formula; space group; theory; remark; result
Y3Ge7; No. 65; PBEsol; -; "unit-cell volume (20 atoms) 398.4 Å³; volume per atom 19.92 Å³"
AuCrO2; C2/m; PBEsol; -; "unit-cell volume 92.60 Å³; number of formula units Z 2"
V3Re7; No. 156; MACE-MPA-0 (machine-learned potential); -; unit-cell volume (10 atoms) 147.9 Å³
Fe3SnAl2; P4/mmm; r2SCAN; doubtful: it relaxed to a cell whose proportions differ from the given one's by over 8%; "unit-cell volume 84.25 Å³; number of atoms in the cell 6"
ZrTiSnS6; No. 156; HSE06+D3(BJ); -; unit-cell volume (Z = 1) 183.5 Å³
CaWS4; No. 88; PET-OMat-S (machine-learned potential); -; "unit-cell volume 590.5 Å³; number of atoms in the cell 24; volume per atom 24.61 Å³"
PbBi2Si3O9(TeO3); No. 198; r2SCAN; -; "unit-cell volume 1088 Å³; number of atoms in the cell 76"
VO(HPO4)·4H2O; P-1; r2SCAN+U+rVV10; -; "unit-cell volume 667.2 Å³; number of formula units Z 4"
CSi2O6; No. 5; SevenNet-l3i5 (machine-learned potential); -; unit-cell volume (Z = 2) 193.8 Å³
CsIrSe2; No. 194; PBE; -; unit-cell volume (Z = 2) 207.4 Å³
W4SSe6Te; Cm; r2SCAN+D3(BJ); -; unit-cell volume (24 atoms) 500.1 Å³
In2Al5; No. 139; PBE; -; unit-cell volume (14 atoms) 277.5 Å³
LiErSeS; R3m; r2SCAN; -; "unit-cell volume (hexagonal axes) 254.9 Å³; number of atoms in the cell 12"
CrAsS2; C2/m; r2SCAN; -; "unit-cell volume (Z = 2) 154.1 Å³; volume per atom 19.26 Å³"
WRu8; No. 139; r2SCAN; -; unit-cell volume (Z = 2) 248.7 Å³
Cu10InSn; No. 12; HSE06; -; unit-cell volume (Z = 2) 325.9 Å³
Ba3YTe2Se3; No. 193; r2SCAN+rVV10; -; "unit-cell volume (Z = 2) 583.0 Å³; volume per atom 32.39 Å³"
Cd5S4Se; No. 82; Stillinger-Weber (force field); -; "unit-cell volume 507.7 Å³; number of formula units Z 2"
MgCd2ZnSe4; No. 160; PBEsol; -; "unit-cell volume (hexagonal axes) 629.8 Å³; number of formula units Z 3"
Bi4Ga4Se8TeS3; No. 6; rev-vdW-DF2; -; "unit-cell volume 544.3 Å³; number of formula units Z 1"
La2N; No. 166; optB86b-vdW; -; unit-cell volume (hexagonal axes, 9 atoms) 230.4 Å³
BaFe2Si2N; No. 139; PBEsol; -; "unit-cell volume 182.4 Å³; number of formula units Z 2"
PdGaO2; No. 166; r2SCAN; -; "unit-cell volume (hexagonal axes) 135.4 Å³; number of formula units Z 3"
SrFeCO2; No. 123; CHGNet 0.3.0 (machine-learned potential); -; "unit-cell volume 60.55 Å³; number of formula units Z 1; volume per atom 12.11 Å³"
Pb2BiVO6; No. 123; PBEsol; not the ground state; "unit-cell volume 140.4 Å³; number of atoms in the cell 10"
MgHf2CoNi2Sb2As; P3m1; r2SCAN; -; "unit-cell volume (9 atoms) 159.4 Å³; volume per atom 17.71 Å³"
Zr2PtPdSi2; No. 31; LDA; -; "unit-cell volume 188.8 Å³; number of formula units Z 2"
In5PAs2Sb2; No. 12; PET-OMat-S (machine-learned potential); -; "unit-cell volume 507.5 Å³; number of formula units Z 2"
NiAuPb2; No. 164; HSE06; -; "unit-cell volume (Z = 1) 86.92 Å³; volume per atom 21.73 Å³"
CdZnSi2As4; No. 82; LDA+U; -; "unit-cell volume 351.6 Å³; number of formula units Z 2; volume per atom 21.97 Å³"
L12 Pt3Ge; -; MS-B86bl; -; unit-cell volume (4 atoms) 59.69 Å³
aluminum monoselenide (AlSe); No. 58; PBEsol; -; "unit-cell volume 208.9 Å³; number of formula units Z 4"